Computed values

* KLaRuO$_4$ (space group No. 107): SevenNet-0 (machine-learned potential) unit cell volume 198.2 Å³, number of atoms in the cell 14, volume per atom 14.16 Å³
* Gd$_3$Ag$_3$SiGe$_2$ (space group No. 174): SevenNet-0 (machine-learned potential) unit cell volume 191.6 Å³, number of atoms in the cell 9, volume per atom 21.29 Å³